DFT results

* MgSiSb2 (space group I-42d): SevenNet-l3i5 (machine-learned potential) unit-cell volume (Z = 4) 497.8 Å³
* CaCu5-type lanthanum pentanickel: PET-OMat-S (machine-learned potential) unit-cell volume (Z = 1) 85.21 Å³, volume per atom 14.20 Å³
* Y2FeGa6 (space group Fm-3m): PBEsol unit-cell volume 627.8 Å³, number of formula units Z 4, volume per atom 17.44 Å³
* SnGe3 (space group R-3m): HSEsol unit-cell volume (hexagonal axes) 603.5 Å³, number of formula units Z 6
* KAu3Pb6 (space group P21/m): r2SCAN unit-cell volume (20 atoms) 562.4 Å³
* SnPbSe2 (space group P4/mmm): PBEsol unit-cell volume (4 atoms) 108.8 Å³, volume per atom 27.21 Å³
* Al2S3 (aluminium sulfide) (space group C2/m): r2SCAN unit-cell volume (Z = 4) 360.0 Å³
* K4NaAlS4 (space group I222): HSE06 unit-cell volume (Z = 2) 568.8 Å³
* ThGeTe (space group P4/nmm): PBE unit-cell volume (6 atoms) 165.1 Å³
* Mn3O4 (trimanganese tetraoxide) (space group Cmmm): r2SCAN+U unit-cell volume (14 atoms) 163.4 Å³
* W2IrRh (space group P4/mmm): optB88-vdW unit-cell volume (4 atoms) 60.44 Å³, volume per atom 15.11 Å³
* LaCuIn3 (space group I4mm): LDA unit-cell volume 223.6 Å³, number of formula units Z 2
* beta-aluminium titanate: HISS unit-cell volume (32 atoms) 319.6 Å³, volume per atom 9.988 Å³
* Al2Te3 (aluminium telluride) (space group Cm): LDA unit-cell volume 305.5 Å³, number of atoms in the cell 10
* hcp Tc (space group P63/mmc): AM05 unit-cell volume 27.86 Å³, number of atoms in the cell 2
* Ti4N5 (space group I4/m): LDA unit-cell volume 175.4 Å³, number of atoms in the cell 18, volume per atom 9.742 Å³
* ordered Mg0.5Zn0.5O (space group P4/mmm): rigid-ion Morse (force field) unit-cell volume 37.16 Å³, number of atoms in the cell 4
* Lu2AlSi2 (space group Immm): PBEsol unit-cell volume 185.1 Å³, number of atoms in the cell 10, volume per atom 18.51 Å³
* Sr2Ca2CoFe3O12 (space group Pm): r2SCAN+U unit-cell volume 443.2 Å³, number of atoms in the cell 40, volume per atom 11.08 Å³
* MnF3 (manganese trifluoride) (space group C2/c): r2SCAN+U unit-cell volume (Z = 4) 202.7 Å³
* cubic perovskite lanthanum scandate (space group Pm-3m): SevenNet-0 (machine-learned potential) unit-cell volume 67.77 Å³, number of atoms in the cell 5
* CsAgHg2Si2Te6 (space group P2/c): r2SCAN+rVV10 unit-cell volume 872.4 Å³, number of formula units Z 2
* AgNiS2 (space group P63/mmc): rMS-RPBEl unit-cell volume 141.6 Å³, number of atoms in the cell 8, volume per atom 17.70 Å³
* Heusler Co2TiSi: MS2 unit-cell volume 186.4 Å³, number of formula units Z 4